cubic Co3NiAl4 (Im-3m) | GGA-PBEsol (remark: another spin order may be lower) | magnetic moment per formula unit: 0.74 μB
hexagonal Gd2RuAl3 (P63/mmc) | GGA-PBE | magnetic moment per formula unit: 14.30 μB
rhombohedral K2Pb(CO3)2 (R-3m) | r²SCAN | magnetic moment per formula unit: 0.00 μB
hexagonal RaCuP (P63/mmc) | r²SCAN+rVV10 | magnetic moment per formula unit: 0.00 μB